DFT results

BaTiF6 (Cmme), on the lattice of BaZrF6 by HSE06 => calculated bandgap 6.07 eV
Ti6HgB8C (R3m) by r²SCAN => calculated bandgap 0.00 eV
Ba2Fe2O5 (P4/mmm, tetragonal), ↑↑↓↓ by HSE06 (remark: doubtful) => calculated bandgap 0.82 eV
Cs3MoS3 (C2/m, monoclinic) by HSE06 => calculated bandgap 1.78 eV
CuBi2PtO6 (R3) by PBEsol => calculated bandgap 0.00 eV
CuGaHg2STe3 (Cm, monoclinic) by HSE06 => calculated bandgap 0.66 eV
Tl3Co2Br8 (P-1) by HSE06 => calculated bandgap 0.00 eV
BiSb2GaSe6 (Cm), sheet, 1 layer by HSEsol+SOC => calculated bandgap 0.88 eV